formula  space group  theory  colour CIELAB (L*)  colour CIELAB (a*)  colour CIELAB (b*)  colour CIELAB (C*)
PtIn7GeO8  F-43m  r2SCAN meta-GGA  59  8  0.00  8